Q: What does DFT (r2SCAN) give for MnGa2S4 in C2/c?
A: The density-of-states mass of conduction electrons is 0.41 m₀, the electron effective density of states (Nc) at room temperature is 6.5e+18 cm⁻³, the CB1–CB2 separation within the CBM spin channel is 0.00 eV, the hole effective mass is 14 m₀, the DOS effective mass m*_DOS (holes) is 8.3 m₀ and the effective DOS N_v (T = 300 K) is 6e+20 cm⁻³.

Task: estimate the DFT (r2SCAN) result for Sr2BiTaO6 in P4mm.
Answer: density-of-states mass of conduction electrons 2.7 m₀, electron effective density of states (Nc) at room temperature 1.1e+20 cm⁻³, energy offset of the second conduction band from the first 0.31 eV, hole effective mass 0.45 m₀, DOS effective mass m*_DOS (holes) 1.8 m₀ and effective DOS N_v (T = 300 K) 6.2e+19 cm⁻³

Task: estimate the DFT (r2SCAN) result for SrCaAs2O7 in P-1.
Answer: density-of-states mass of conduction electrons 0.49 m₀, electron effective density of states (Nc) at room temperature 8.7e+18 cm⁻³, energy offset of the second conduction band from the first 1.35 eV, hole effective mass 16 m₀, DOS effective mass m*_DOS (holes) 15 m₀ and effective DOS N_v (T = 300 K) 1.5e+21 cm⁻³

Q: What does r2SCAN+rVV10 give for Bi3PoCl7 in P3m1?
A: The density-of-states mass of conduction electrons is 0.68 m₀, the electron effective density of states (Nc) at room temperature is 1.4e+19 cm⁻³, the energy offset of the second conduction band from the first is 0.41 eV, the hole effective mass is 3.6 m₀, the DOS effective mass m*_DOS (holes) is 5.3 m₀ and the effective DOS N_v (T = 300 K) is 3.1e+20 cm⁻³.

Q: What does DFT (r2SCAN) give for vanadium dioxyfluoride in P212121?
A: The density-of-states mass of conduction electrons is 13 m₀, the electron effective density of states (Nc) at room temperature is 1.2e+21 cm⁻³, the energy offset of the second conduction band from the first is 0.00 eV, the hole effective mass is 2.9 m₀, the DOS effective mass m*_DOS (holes) is 10 m₀ and the effective DOS N_v (T = 300 K) is 8.4e+20 cm⁻³.

Task: estimate the r2SCAN+U result for NiMn(PO4)2 in P21/m.
Answer: density-of-states mass of conduction electrons 4.3 m₀, electron effective density of states (Nc) at room temperature 2.2e+20 cm⁻³, CB1–CB2 separation within the CBM spin channel 0.88 eV, hole effective mass 6.3 m₀, DOS effective mass m*_DOS (holes) 10 m₀ and effective DOS N_v (T = 300 K) 8.2e+20 cm⁻³

Q: What does DFT (r2SCAN) give for LiNbO2 in R3m?
A: The density-of-states mass of conduction electrons is 10 m₀, the electron effective density of states (Nc) at room temperature is 8.1e+20 cm⁻³, the energy offset of the second conduction band from the first is 0.00 eV, the hole effective mass is 0.72 m₀, the DOS effective mass m*_DOS (holes) is 0.76 m₀ and the effective DOS N_v (T = 300 K) is 1.7e+19 cm⁻³.

Task: estimate the DFT (r2SCAN) result for CaGa2Sb2O7 in R32.
Answer: density-of-states mass of conduction electrons 3.6 m₀, electron effective density of states (Nc) at room temperature 1.7e+20 cm⁻³, energy offset of the second conduction band from the first 1.19 eV, hole effective mass 2.6 m₀, DOS effective mass m*_DOS (holes) 3.7 m₀ and effective DOS N_v (T = 300 K) 1.8e+20 cm⁻³

Q: What does r2SCAN+U give for BaLaBiNiO6 in P1?
A: The density-of-states mass of conduction electrons is 0.48 m₀, the electron effective density of states (Nc) at room temperature is 8.4e+18 cm⁻³, the CB1–CB2 separation within the CBM spin channel is 1.25 eV, the hole effective mass is 1.2 m₀, the DOS effective mass m*_DOS (holes) is 2.4 m₀ and the effective DOS N_v (T = 300 K) is 9.1e+19 cm⁻³.

Q: What does DFT (r2SCAN) give for Sr3ZnRu2O9 in P-3m1?
A: The density-of-states mass of conduction electrons is 7.4 m₀, the electron effective density of states (Nc) at room temperature is 5.1e+20 cm⁻³, the CB1–CB2 separation within the CBM spin channel is 0.14 eV, the hole effective mass is 3.4 m₀, the DOS effective mass m*_DOS (holes) is 11 m₀ and the effective DOS N_v (T = 300 K) is 9.5e+20 cm⁻³.

Task: estimate the DFT (r2SCAN) result for MgNb2O6 in Pbcn.
Answer: density-of-states mass of conduction electrons 7.4 m₀, electron effective density of states (Nc) at room temperature 5e+20 cm⁻³, energy offset of the second conduction band from the first 0.00 eV, hole effective mass 4.3 m₀, DOS effective mass m*_DOS (holes) 4.8 m₀ and effective DOS N_v (T = 300 K) 2.6e+20 cm⁻³

Task: estimate the DFT (r2SCAN) result for Tl3AgF6 in C2/m.
Answer: density-of-states mass of conduction electrons 5.8 m₀, electron effective density of states (Nc) at room temperature 3.5e+20 cm⁻³, energy offset of the second conduction band from the first 1.56 eV, hole effective mass 2.6 m₀, DOS effective mass m*_DOS (holes) 6.4 m₀ and effective DOS N_v (T = 300 K) 4.1e+20 cm⁻³

Task: estimate the DFT (r2SCAN) result for Na2BiCuF8 in P-1.
Answer: density-of-states mass of conduction electrons 9.9 m₀, electron effective density of states (Nc) at room temperature 7.9e+20 cm⁻³, energy offset of the second conduction band from the first 3.75 eV, hole effective mass 2.9 m₀, DOS effective mass m*_DOS (holes) 4.6 m₀ and effective DOS N_v (T = 300 K) 2.4e+20 cm⁻³

Task: estimate the r2SCAN+rVV10 result for RbSmTe2 in R-3m.
Answer: density-of-states mass of conduction electrons 1.3 m₀, electron effective density of states (Nc) at room temperature 3.8e+19 cm⁻³, energy offset of the second conduction band from the first 1.99 eV, hole effective mass 0.53 m₀, DOS effective mass m*_DOS (holes) 1.1 m₀ and effective DOS N_v (T = 300 K) 2.7e+19 cm⁻³

Q: What does r2SCAN+U+rVV10 give for Tl2MnSnI6 in R3?
A: The density-of-states mass of conduction electrons is 1.1 m₀, the electron effective density of states (Nc) at room temperature is 2.8e+19 cm⁻³, the CB1–CB2 separation within the CBM spin channel is 0.38 eV, the hole effective mass is 1.9 m₀, the DOS effective mass m*_DOS (holes) is 2.6 m₀ and the effective DOS N_v (T = 300 K) is 1e+20 cm⁻³.

Q: What does r2SCAN+rVV10 give for Sr2Ca2Bi2S in I4/mmm?
A: The density-of-states mass of conduction electrons is 0.35 m₀, the electron effective density of states (Nc) at room temperature is 5.1e+18 cm⁻³, the energy offset of the second conduction band from the first is 0.21 eV, the hole effective mass is 0.43 m₀, the DOS effective mass m*_DOS (holes) is 0.75 m₀ and the effective DOS N_v (T = 300 K) is 1.6e+19 cm⁻³.